1. PbCa<sub>3</sub>S<sub>4</sub> (Cmmm, No. 65): HSE06 volume of the conventional unit cell 386.2 Å³, number of atoms in the cell 16, volume per atom 24.14 Å³
2. AuBaSb (P-6m2, No. 187): GGA-PBEsol volume of the conventional unit cell (Z = 1) 90.60 Å³